{"formula": "LaHgSi (lanthanum mercury silicide)", "sg": "Cmcm", "xc": "DFT-r2SCAN", "permittivity at 633 nm (ε1)": -5.1, "permittivity at 633 nm (ε2)": 24}
{"formula": "Ti4Mn3Ga intermetallic", "sg": "P4/mmm", "xc": "DFT-r2SCAN", "mean interband ε2 from 800 to 2500 nm": 30}
{"formula": "Ni2Cu2InSb (nickel copper indium antimonide)", "sg": "P-6m2", "xc": "DFT-PBEsol", "remark": "doubtful: the cell is unstable against strain in DFT", "elastic constant C11 [GPa]": 66.30, "elastic constant C12 [GPa]": 269.4, "elastic constant C13 [GPa]": 84.46, "elastic constant C33 [GPa]": 241.9, "elastic constant C44 [GPa]": 22.40}
{"formula": "HfCoSi (hafnium cobalt silicide)", "sg": "P4/nmm", "xc": "DFT-r2SCAN", "unscreened plasma energy of free electrons [eV]": 3.47, "least unscreened plasma energy over polarisations [eV]": 3.12, "lowest plasmon [eV]": 19.22, "plasmonic quality −ε1/ε2 at 633 nm": 0.35, "sunlight absorbed by an opaque piece [%]": 45, "daylight through a 10 nm film [%]": 28}